Cs2TiOF4 (P4/nmm) / r2SCAN+rVV10 / calculated energy gap: 4.57 eV
Zr3TaC4 (Pm-3m) / DFT-PBEsol / calculated energy gap: 0.00 eV